Computed values

formula, symmetry, system, theory, surface electron affinity [eV]
monoclinic LaCuMgFeO6 (0 1 0) surface, "Pc, no. 7", "top layer O, then O and La, from the bulk band edges", r2SCAN, 5.15